According to r2SCAN, Sc₃CBi [No. 221] has a reflectance (450 nm) of 31 %, a reflectance (550 nm) of 36 %, a reflectance (633 nm) of 38 % and a reflectance (650 nm) of 39 %.